DFT results

At the r2SCAN level, Ba2Pd4PtSn3 (P-4m2, tetragonal) shows an electric field gradient V_zz at Ba of -0.61 ×10²¹ V/m², a η_Q(Ba) of 0.55, an absolute value of the nuclear quadrupole coupling constant of barium of 3.50 MHz and a highest pure quadrupole resonance frequency of barium of 1.83 MHz.